First-principles data

According to r2SCAN meta-GGA, orthorhombic Pd3Au2Ga8 (Cmmm) has a density of states at the Fermi level with spin-orbit coupling of 0.29 per eV per atom.
According to r2SCAN meta-GGA, cubic Ti6PtAu (Pm-3) has a density of states at the Fermi level with spin-orbit coupling of 0.76 per eV per atom.
At the r2SCAN meta-GGA level, orthorhombic Au3In2Sb (Cmcm) shows a density of states at the Fermi level with spin-orbit coupling of 0.32 per eV per atom.
At the r2SCAN meta-GGA level, MgNb2Pt9 (P4/mmm) shows a density of states at the Fermi level with spin-orbit coupling of 0.20 per eV per atom and an atomization energy per atom with SOC of 5.75 eV per atom.
At the r2SCAN meta-GGA level, VCrPt2 (Cmmm) shows a density of states at the Fermi level with spin-orbit coupling of 0.93 per eV per atom and an atomization energy per atom with SOC of 5.12 eV per atom.
At the r2SCAN+rVV10 level, monoclinic Te3Se4 (C2/m) shows a density of states at the Fermi level with spin-orbit coupling of 0.29 per eV per atom.
According to r2SCAN meta-GGA, orthorhombic CuPtAsSe2 (Cmc2_1) has a density of states at the Fermi level with spin-orbit coupling of 0.09 per eV per atom.
At the r2SCAN meta-GGA level, monoclinic Cu4Au5Ga2 (C2/m) shows a density of states at the Fermi level with spin-orbit coupling of 0.28 per eV per atom.